Simulation summary

rhombohedral CoSnO4 (R-3m) by r2SCAN+U+rVV10 => unit-cell volume (hexagonal axes, 18 atoms) 206.8 Å³
Ce5Rh4 (Pnma) by r²SCAN => unit cell volume (36 atoms) 830.5 Å³
Eu2IBr3 (P63mc) by r2SCAN+rVV10 => unit cell volume 445.2 Å³, number of formula units Z 2
BaSn2Te3 (P-3m1) by PET-OMat-S (machine-learned potential) => cell volume V (Z = 2) 441.6 Å³
monoclinic La2In2Zn2TeSe5 (Pm) by r²SCAN => unit cell volume 380.2 Å³, number of atoms in the cell 12
rhombohedral Tl4La3InS8 (R-3m) by r2SCAN+rVV10 => volume of the conventional unit cell (hexagonal axes) 1329 Å³, number of atoms in the cell 48
monoclinic La4IrRh3Au2 (Cm) by GGA-PBEsol => volume of the unit cell (Z = 2) 446.1 Å³
trigonal CdHgSe2 (P3m1) by MACE-MPA-0 (machine-learned potential) => unit cell volume 122.8 Å³, number of formula units Z 1, volume per atom 30.69 Å³
La2RhPt4Si3 (Ibam) by r²SCAN => unit cell volume 738.0 Å³, number of atoms in the cell 40
ZnHgSTe (R3m) by GGA-PBEsol => unit-cell volume (hexagonal axes, 12 atoms) 319.0 Å³, volume per atom 26.58 Å³
MnP-type palladium monosilicide by MACE-MPA-0 (machine-learned potential) => unit cell volume (Z = 4) 117.7 Å³
rhombohedral InGaS2 (R3m) by PBE+D3(BJ) => cell volume (hexagonal axes) 284.9 Å³, number of formula units Z 3, volume per atom 23.74 Å³
cubic Ca3Mg (Pm-3m) by GGA-PBEsol => volume of the unit cell (4 atoms) 141.0 Å³
monoclinic VAu2 (C2/m) by r²SCAN => cell volume V 193.5 Å³, number of atoms in the cell 12
hexagonal NiBNP (P-6m2) by LDA => unit cell volume 50.38 Å³, number of formula units Z 1
Nb2CCl2 (P-3m1) by r2SCAN+rVV10 => cell volume 85.10 Å³, number of atoms in the cell 5
orthorhombic FeCo2Ni4Au (Pmm2) by GGA-PBEsol => conventional cell volume 90.63 Å³, number of atoms in the cell 8, volume per atom 11.33 Å³
WCuAl2 (P4/mmm) by GGA-PBEsol => conventional cell volume (4 atoms) 55.55 Å³
rhombohedral Mn2Co4GeSb (R-3m) by LDA => unit cell volume (hexagonal axes, 24 atoms) 283.0 Å³
orthorhombic Mg2AlGe2P5 (C2221) by r²SCAN => unit cell volume (Z = 4) 868.4 Å³
tetragonal Mg4PdTl (I422) by GGA-PBEsol => conventional cell volume (Z = 2) 251.4 Å³
Nb2TaAu2 (Fmmm) by r²SCAN => unit-cell volume 353.2 Å³, number of atoms in the cell 20
NiAl (R-3m) by EAM (force field) (remark: doubtful: it relaxed to a cell whose proportions differ from the given one's by over 8%) => unit cell volume (hexagonal axes) 164.2 Å³, number of atoms in the cell 12
triclinic Sm7Ir3O18 (P-1) by r²SCAN => unit cell volume 779.5 Å³, number of formula units Z 2